ReSSe (R3m) by PBE+D3(BJ) -> unit-cell volume (hexagonal axes, Z = 3) 160.2 Å³